Computed values

- orthorhombic TaW3B4 in #25: GGA-PBEsol total spin moment 0.00 μB/formula unit
- KTi(SO4)2 in C2/m: r2SCAN+U (remark: the magnetic order is undecided) magnetic moment 0.00 μB/formula unit
- orthorhombic Ba4CaCdBi4 in #23: GGA-PBEsol magnetic moment 0.00 μB per formula unit
- CuCo6 in Cmcm: GGA-PBEsol (remark: another spin order may be lower) net moment 9.79 μB/formula unit
- rhombohedral NiO8Cl2 in #148: rev-vdW-DF2 total spin moment per formula unit 2.00 μB
- SrRhF6 in R-3m: r2SCAN+D3(BJ) magnetic moment per formula unit 1.00 μB
- L12 ThRh3: AM05 net magnetic moment per formula unit 0.00 μB
- trigonal MgZn5O6 in #157: r2SCAN meta-GGA net magnetic moment 0.00 μB per formula unit
- Cu2RhTiO6 in Cccm: r2SCAN meta-GGA total spin moment 1.0 μB/formula unit
- Li2Pt in P6/mmm: r2SCAN meta-GGA net moment 0.00 μB/formula unit
- LiSc2Al3 in P63/mmc: GGA-PBE net moment per formula unit 0.00 μB
- rhombohedral Cu6Ge in #166: r2SCAN meta-GGA total magnetic moment 0.00 μB per formula unit
- rhombohedral Mg6CoRu3 in #155: r2SCAN meta-GGA magnetic moment 0.00 μB per formula unit
- LiCaTa2O6F in Imma: r2SCAN meta-GGA net moment 0.00 μB per formula unit
- triclinic FeSO5 in #2: r2SCAN+U total spin moment 0.00 μB/formula unit
- tetragonal CsAu2P in #141: r2SCAN+rVV10 net moment 0.00 μB per formula unit